crystal & symmetry & method & rms displacement along one axis at 298 K (Nd) [Å] & rms displacement along one axis at 298 K (Sc) [Å] & rms displacement along one axis at 298 K (Ge) [Å] \\
\hline
NdScGe & I4/mmm & r2SCAN & 0.082 & 0.094 & 0.084 \\